Within r2SCAN, from the Fermi surface, Zr$_2$Ta$_4$Al$_7$ in R$\bar{3}$m, rhombohedral is found to have an average unscreened plasma frequency of 3.09 eV.